First-principles data

Compound	Space group	Functional	Result
Sr<sub>2</sub>Ir<sub>2</sub>Si	C2/c	r2SCAN meta-GGA	mean Bader atomic volume of strontium 18.8 Å^3; mean Bader atomic volume of iridium 28.9 Å^3; mean Bader atomic volume of silicon 16.1 Å^3
tetragonal Nb<sub>3</sub>Si	-	r2SCAN meta-GGA	mean Bader atomic volume of niobium 16.6 Å^3; mean Bader atomic volume of silicon 18.3 Å^3
Sc<sub>3</sub>Hf<sub>3</sub>FeAs<sub>2</sub>	P-62m	r2SCAN meta-GGA	mean Bader atomic volume of scandium 12.3 Å^3; mean Bader atomic volume of hafnium 19.4 Å^3; mean Bader atomic volume of iron 24.1 Å^3; mean Bader atomic volume of arsenic 28.9 Å^3
LaRhZn	Pnma	r2SCAN meta-GGA	mean Bader atomic volume of lanthanum 21.5 Å^3; mean Bader atomic volume of rhodium 23.6 Å^3; mean Bader atomic volume of zinc 16.7 Å^3
SrZnAl2	Cmcm	r2SCAN meta-GGA	mean Bader atomic volume of strontium 21.0 Å^3; mean Bader atomic volume of zinc 26.6 Å^3; mean Bader atomic volume of aluminum 21.7 Å^3
TlInTiF6	Cm	r2SCAN+U	mean Bader atomic volume of thallium 27.9 Å^3; mean Bader atomic volume of indium 26.2 Å^3; mean Bader atomic volume of titanium 6.5 Å^3; mean Bader atomic volume of fluorine 14.5 Å^3